Calculated properties

According to r2SCAN, Ta4NiAl (#124) has an avg. Im ε_inter for λ from 800 to 2500 nm of 42.
According to HSE06, the (100) surface of Zr4NiS8 (C2/m) (12.5 Å film) has a net magnetization of 0.09 Bohr magnetons per atom.
At the PBEsol level, Mn2Pt9Pd (#123) shows an average DOS within approximately ±0.4 eV of the Fermi level of 1.070 states/eV per atom, a spin polarization ratio near the Fermi energy of 22.63 % and a highest spin magnetic moment among all atomic sites of 3.730 μB.
According to r2SCAN, MgTaB4 (#71) has a bulk modulus K of 236 GPa.